DFT results

When Al on Si's site in Cd2SnSiAs4 (I-4) is calculated with r2SCAN+rVV10 with HSE06 band edges, the transition level above valence band (0/-1) is 0.02 eV and the transition level below conduction band (0/-1) is 0.90 eV.

When C on Sb's site in Mg3Sb2 (P-3m1) is calculated with r2SCAN+rVV10 with HSE06 band edges, the transition level above valence band (0/-1) is 0.01 eV and the transition level below conduction band (0/-1) is 0.62 eV.

When the point defect Mn_{La} in LaSbSrTe (R3m) is calculated with r2SCAN+rVV10 with HSE06 band edges (remark: further charges may be stable), the transition level above valence band (+1/0) is 0.04 eV, the transition level below conduction band (+1/0) is 0.87 eV, the transition level above valence band (0/-1) is 0.15 eV and the transition level below conduction band (0/-1) is 0.76 eV.

When the point defect Cl_{O} in apatite-type strontium vanadate fluoride (Wyckoff position 12i (0.09, 0.34, 0.57)) is calculated with r2SCAN with HSE06 band edges (remark: further charges may be stable), the transition level above valence band (+1/0) is 3.65 eV and the transition level below conduction band (+1/0) is 2.01 eV.

We ran r2SCAN+rVV10 with HSE06 band edges on the point defect N_{S} in stibnite diantimony trisulfide (Wyckoff site 4c, atomic coordinates 0.38, 0.25, 0.56) and found that its transition level above valence band (+3/+2) is 0.38 eV.

When the point defect P_{i} in CuAu-ordered In0.5Ga0.5P is calculated with r2SCAN with HSE06 band edges, the transition level above valence band (+1/0) is 0.87 eV, the transition level below conduction band (+1/0) is 0.88 eV, the transition level above valence band (0/-1) is 1.16 eV and the transition level below conduction band (0/-1) is 0.59 eV.

We ran HSE06 hybrid DFT on O on N's site in C12H16CaK2N12O16 (C2/m) (site 4g at 0 0.15 0) and found that its transition level above valence band (+1/-1) is 4.24 eV and its transition level below conduction band (+1/-1) is 1.96 eV.

When the point defect V_{N} in N8Si6Sr (Imm2) (Wyckoff site 4c, atomic coordinates 0.21, 0, 0.56) is calculated with DD-RSH-CAM (remark: further charges may be stable), the transition level above valence band (+2/+1) is 0.77 eV, the transition level below conduction band (+2/+1) is 4.63 eV, the transition level above valence band (+1/0) is 4.07 eV, the transition level below conduction band (+1/0) is 1.33 eV, the transition level above valence band (0/-1) is 4.42 eV and the transition level below conduction band (0/-1) is 0.97 eV.

We ran HSE06 hybrid DFT on the (V_{Hf}–V_{O}) defect complex in o-hafnium(IV) oxide (Pca21) (remark: the host may rearrange around v_Hf–v_O(+1); the host may rearrange around v_Hf–v_O(0)) and found that its transition level above valence band (+1/0) is 1.44 eV and its transition level below conduction band (+1/0) is 4.65 eV.

When the point defect Pm_{Ba} in barium tungsten oxide-II (at (0.5, 0.56, 0.85) on a 4e lattice site) is calculated with HSE06 hybrid DFT (remark: further charges may be stable; 4f levels left out), the transition level above valence band (+1/0) is 4.37 eV and the transition level below conduction band (+1/0) is 0.77 eV.

We ran HSE06 hybrid DFT on Se vacancy in Cd4ZnSe5 (R3m) (site 3a at 0 0 0.45) (remark: further charges may be stable) and found that its transition level above valence band (+2/0) is 1.33 eV and its transition level below conduction band (+2/0) is 0.24 eV.

When Sc on Mg's site next to interstitial H in MgO (Fm-3m) is calculated with r2SCAN meta-GGA, the transition level above valence band (+2/0) is 3.15 eV.